First-principles data

Q: What does PBEsol give for BaSnZr2O6 in Imm2?
A: The unit cell volume (Z = 2) is 290.3 Å³.